DFT results

## Pd1 Sb3 Ta2 in P-4m2
r²SCAN results
volume of the conventional unit cell: 122.1 Å³
number of atoms in the cell: 6
volume per atom: 20.35 Å³

## Sr2PtZnN in P4/mmm
AM05 results
volume of the conventional unit cell (5 atoms): 110.8 Å³

## MgAg2ZrSe4 in I-4
HSE12s results
volume of the conventional unit cell (16 atoms): 444.5 Å³

## Li2CN2 in R-3m
r²SCAN results
volume of the conventional unit cell (hexagonal axes, 15 atoms): 157.6 Å³
volume per atom: 10.51 Å³

## Pd7SnSb2Te2 in I4/mmm
r²SCAN results
volume of the conventional unit cell (24 atoms): 494.4 Å³

## Br1 P7 Sr2 in P2₁/m
r²SCAN results
volume of the conventional unit cell (20 atoms): 481.8 Å³

## PbZn4Ti5O16 in Cm
r²SCANh results
volume of the conventional unit cell: 582.4 Å³
number of formula units Z: 2

## ordered Hf₀.₂₅Zr₁.₇₅N₂O in Imm2
GGA-PBEsol results
volume of the conventional unit cell (40 atoms): 699.1 Å³
volume per atom: 17.48 Å³

## Ge4 Sc1 Ti1 in Amm2
MACE-MPA-0 (machine-learned potential) results
volume of the conventional unit cell (12 atoms): 207.0 Å³

## ZnCo3Te4O12 in P-1
r²SCAN+rVV10 results
remark: not the ground state
volume of the conventional unit cell: 237.4 Å³
number of atoms in the cell: 20
volume per atom: 11.87 Å³

## PbS2 in P-3m1
r²SCAN results
volume of the conventional unit cell: 76.98 Å³
number of formula units Z: 1
volume per atom: 25.66 Å³

## O4 Ru2 Sr1 in Pnma
r²SCAN results
volume of the conventional unit cell: 322.8 Å³
number of formula units Z: 4

## Nb3Si5C8 in P3m1
PET-OMat-S (machine-learned potential) results
volume of the conventional unit cell: 191.6 Å³
number of atoms in the cell: 16

## NiAs-type ScTe in P63/mmc
r²SCAN results
volume of the conventional unit cell: 102.7 Å³
number of formula units Z: 2

## O6 Sc2 W1 in P2/c
r²SCANh results
volume of the conventional unit cell: 202.0 Å³
number of atoms in the cell: 18
volume per atom: 11.22 Å³

## Ag1 La4 in I4/m
r²SCAN results
volume of the conventional unit cell: 337.9 Å³
number of formula units Z: 2

## Cd2 Te7 Zn5 in R3m
Stillinger-Weber (force field) results
volume of the conventional unit cell (hexagonal axes, Z = 3): 1255 Å³
volume per atom: 29.88 Å³

## Al1 O4 Ta1 in P-42₁m
r²SCAN results
volume of the conventional unit cell: 123.7 Å³
number of formula units Z: 2
volume per atom: 10.31 Å³

## Au6 Ti1 Y1 in P1
r²SCAN results
volume of the conventional unit cell: 146.7 Å³
number of formula units Z: 1
volume per atom: 18.34 Å³

## Cd1 O4 Sc2 in R3m
DFT-LDA results
volume of the conventional unit cell (hexagonal axes): 268.6 Å³
number of atoms in the cell: 21

## Li2 Na1 P1 in Fm-3m
r²SCAN+rVV10 results
volume of the conventional unit cell: 239.0 Å³
number of formula units Z: 4

## WSiGe in Cmmm
GGA-PBEsol results
volume of the conventional unit cell: 169.9 Å³
number of atoms in the cell: 12

## Li3 O6 Sb1 Zn2 in C2/m
r²SCAN+rVV10 results
volume of the conventional unit cell (Z = 2): 228.2 Å³
volume per atom: 9.510 Å³

## Au2 Cd1 Ga2 S8 Zn3 in P1
r²SCAN results
volume of the conventional unit cell: 339.5 Å³
number of formula units Z: 1
volume per atom: 21.22 Å³